DFT (PBEsol) gives Mg3Se2Te (space group Cc) a shear modulus (Hill average) of 13.73 GPa, a Young's modulus (Hill average) of 37.25 GPa, a Poisson's ratio (Hill average) of 0.357, a longitudinal speed of sound in a polycrystal of 4.196 km/s and a transverse speed of sound in a polycrystal of 1.981 km/s. r2SCAN meta-GGA predicts that GdTlS₂ (space group No. 166) has a shear modulus (Hill average) of 27.45 GPa, a Young's modulus (Hill average) of 69.07 GPa, an elastic constant C11 of 88.73 GPa, an elastic constant C12 of 24.76 GPa, an elastic constant C13 of 29.94 GPa and an elastic constant C33 of 81.81 GPa. PET-MAD-S 1.6 (machine-learned potential) predicts that Mo2W5 (space group R-3m) (on the lattice of Ta2W5) has a shear modulus (Hill average) of 102.9 GPa, a Young's modulus (Hill average) of 264.5 GPa, an elastic constant C11 of 341.9 GPa, an elastic constant C12 of 136.6 GPa, an elastic constant C13 of 140.6 GPa and an elastic constant C33 of 329.9 GPa. PET-OMAD-S (machine-learned potential) gives La4SeO3 (space group Pm-3m) a shear modulus (Hill average) of 57.21 GPa, a Young's modulus (Hill average) of 147.7 GPa, a highest zone-centre vibration of the computed cell of 290.8 cm⁻¹, an energy of mixing from LaSe and LaO in the Fm-3m structure of 254.4 meV/atom, a Poisson's ratio (Hill average) of 0.291 and a longitudinal speed of sound in a polycrystal of 5.277 km/s. MACE-MPA-0 (machine-learned potential) gives FePd₅Sb (space group No. 123) a shear modulus (Hill average) of 52.74 GPa, a Young's modulus (Hill average) of 140.2 GPa, an elastic constant C11 of 183.9 GPa, an elastic constant C12 of 100.8 GPa, an elastic constant C13 of 120.0 GPa and an elastic constant C33 of 180.0 GPa. DFT (PBEsol) predicts that CuBC4N4 (space group P-43m) has a shear modulus (Hill average) of 7.30 GPa, a Young's modulus (Hill average) of 21.17 GPa, an elastic constant C11 of 77.70 GPa, an elastic constant C12 of 68.81 GPa and an elastic constant C44 of 10.17 GPa. PET-OMat-S (machine-learned potential) predicts that FeIr₃ (space group No. 221) (constrained to the UIr₃ lattice) has a shear modulus (Hill average) of 85.98 GPa, a Young's modulus (Hill average) of 147.5 GPa, an elastic constant C11 of 122.3 GPa, an elastic constant C12 of -3.69 GPa, an elastic constant C44 of 105.9 GPa and a Poisson's ratio (Hill average) of -0.142. PET-OMat-S (machine-learned potential) gives AgCu8In3 (space group R3m) a shear modulus (Hill average) of 39.97 GPa, a Young's modulus (Hill average) of 106.3 GPa, an elastic constant C11 of 161.8 GPa, an elastic constant C12 of 78.73 GPa, an elastic constant C13 of 72.99 GPa and an elastic constant C33 of 161.8 GPa.